formula, symmetry, system, method, result
Ga3AlZnPd3Sr2, "Cm, No. 8", -, PET-OMat-S (machine-learned potential), shear modulus (Hill average) 16.53 GPa; Young's modulus (Hill average) 45.95 GPa; highest zone-centre vibration of the computed cell 259.4 cm⁻¹; energy of mixing from Sr2Pd3ZnGa4 and Sr2Pd3ZnAl4 in the P-4m2 structure -1.098 meV/atom; Poisson's ratio (Hill average) 0.390; longitudinal speed of sound in a polycrystal 3.792 km/s
TaTiSi, I4/mmm, -, MACE-MPA-0 (machine-learned potential), shear modulus (Hill average) 104.5 GPa; Young's modulus (Hill average) 261.5 GPa; elastic constant C11 264.5 GPa; elastic constant C12 155.0 GPa; elastic constant C13 94.06 GPa; elastic constant C33 367.5 GPa
AgCuCdSnS4, I-4, -, GGA-PBEsol, shear modulus (Hill average) 20.22 GPa; Young's modulus (Hill average) 55.23 GPa; elastic constant C11 85.45 GPa; elastic constant C12 62.92 GPa; elastic constant C13 59.66 GPa; elastic constant C33 81.53 GPa
Ag3As11, "Cm, No. 8", -, PET-OMat-S (machine-learned potential), shear modulus (Hill average) 16.76 GPa; Young's modulus (Hill average) 43.40 GPa; Poisson's ratio (Hill average) 0.294; longitudinal speed of sound in a polycrystal 3.303 km/s; transverse speed of sound in a polycrystal 1.783 km/s; elastic Debye temperature 200.5 K
ScY3P4, "Pm-3m, No. 221", -, GGA-PBEsol, shear modulus (Hill average) 63.03 GPa; Young's modulus (Hill average) 154.4 GPa; highest zone-centre vibration of the computed cell 308.7 cm⁻¹; energy of mixing from ScP and YP in the Fm-3m structure 36.34 meV/atom; Poisson's ratio (Hill average) 0.225; longitudinal speed of sound in a polycrystal 6.432 km/s
B2PAs, "I-42d, No. 122", -, PET-MAD-S 1.6 (machine-learned potential), shear modulus (Hill average) 137.6 GPa; Young's modulus (Hill average) 315.5 GPa; elastic constant C11 290.1 GPa; elastic constant C12 77.23 GPa; elastic constant C13 78.60 GPa; elastic constant C33 289.9 GPa
SnHgS, "P3m1, No. 156", -, GGA-PBEsol, shear modulus (Hill average) 10.76 GPa; Young's modulus (Hill average) 28.34 GPa; elastic constant C11 42.16 GPa; elastic constant C12 7.62 GPa; elastic constant C13 24.93 GPa; elastic constant C33 39.56 GPa
BiTiLaO6, "P312, No. 149", -, MACE-MPA-0 (machine-learned potential), shear modulus (Hill average) 42.99 GPa; Young's modulus (Hill average) 115.5 GPa; elastic constant C11 211.9 GPa; elastic constant C12 117.9 GPa; elastic constant C13 87.40 GPa; elastic constant C33 139.8 GPa
Mo2WS5Te, "P3m1, No. 156", -, rev-vdW-DF2, shear modulus (Hill average) 39.47 GPa; Young's modulus (Hill average) 95.65 GPa; elastic constant C13 15.46 GPa; elastic constant C33 47.76 GPa; elastic constant C44 18.27 GPa; Poisson's ratio (Hill average) 0.212
CuMoO4, "Cmmm, No. 65", -, HSE, shear modulus (Hill average) 55.62 GPa; Young's modulus (Hill average) 138.7 GPa; largest spin moment on one atom 0.755 μB; Poisson's ratio (Hill average) 0.247; longitudinal speed of sound in a polycrystal 5.618 km/s; transverse speed of sound in a polycrystal 3.256 km/s
ordered Sn0.3Ge0.1Si0.6, "R3m, No. 160", -, GFN1-xTB (tight binding), shear modulus (Hill average) 27.16 GPa; Young's modulus (Hill average) 71.95 GPa; elastic constant C11 102.4 GPa; elastic constant C12 48.94 GPa; elastic constant C13 45.46 GPa; elastic constant C33 133.3 GPa
CaY2O4, Fd-3m, on the lattice of CaLa2O4, r²SCAN, shear modulus (Hill average) 44.22 GPa; Young's modulus (Hill average) 105.2 GPa; elastic constant C11 104.5 GPa; elastic constant C12 32.27 GPa; elastic constant C44 50.65 GPa